Computed values

strontium arsenide Sr$_2$As (space group R$\bar{3}$m, rhombohedral) by r2SCAN -> magnetic moment 0.00 μ_B/atom
SbTe2 (space group C2/m) by r2SCAN -> magnetic moment 0.00 μ_B/atom
zirconium beryllium hydride ZrBe$_2$H (space group P$\bar{6}$m2, hexagonal) by PBE -> magnetic moment 0.00 μ_B/atom
LiTm(TeO$_3$)$_2$ (space group R3, rhombohedral) by r²SCAN+rVV10 (remark: 4f moments left out) -> magnetic moment 0.00 μ_B/atom
TlGeBr3 (space group R3c) by r2SCAN -> magnetic moment 0.00 μ_B/atom
SrYbIn4 (space group P-6m2) by r2SCAN -> magnetic moment 0.00 μ_B/atom
radium silver tin antimonide RaAg$_4$Sn$_2$Sb$_2$ (space group I4/mmm, tetragonal) by r²SCAN+rVV10 -> magnetic moment 0.00 μ_B/atom
NaInS2 (space group Cm) by r²SCAN+rVV10 -> magnetic moment 0.00 μ_B/atom
calcium cadmium arsenide Ca$_2$CdAs$_2$ (space group Cmc2$_1$, orthorhombic) by PBE -> magnetic moment 0.00 μ_B/atom
LiCaAl$_4$ intermetallic (space group R$\bar{3}$m, rhombohedral) by r2SCAN -> magnetic moment 0.00 μ_B/atom
cesium vanadium telluride CsVTe$_2$ (space group C2/c, monoclinic) by r²SCAN+rVV10 (remark: the magnetic order is undecided) -> magnetic moment 0.50 μ_B/atom
barium nickel sulfide BaNiS$_2$ (space group Cmcm, orthorhombic) by r2SCAN -> magnetic moment 0.00 μ_B/atom